Zn8LaCa3 (space group P3m1) was studied in DFT (r2SCAN), where its nearest neighbours (Zn–Zn) equals 2.69 Å, its nearest neighbours (Ca–Zn) equals 3.12 Å and its nearest neighbours (La–Zn) equals 3.17 Å.
Within r2SCAN+U, Sr3Cr2O8 (space group P-1) is found to have a formation energy of -2.67 eV/atom.
InAuTi (space group F-43m) was studied in DFT (r2SCAN), where its electrons per atom (filled shells, Ti 3d) equals 2.8, its band centre from the valence band top (filled shells, Ti 3d) equals -1.34 eV, its electrons per atom (filled shells, Au 5d) equals 9.4, its band centre from the valence band top (filled shells, Au 5d) equals -5.38 eV, its electrons per atom (filled shells, In 5s) equals 1.3 and its band centre from the valence band top (filled shells, In 5s) equals -5.70 eV.
Within LDA (VWN), MoWV2 (space group Fm-3m) (external pressure of 3 GPa) is found to have a density of states within about 0.2 eV of the Fermi level of 0.703 states/eV per atom and a mean Fermi velocity of 6.403 10⁵ m/s.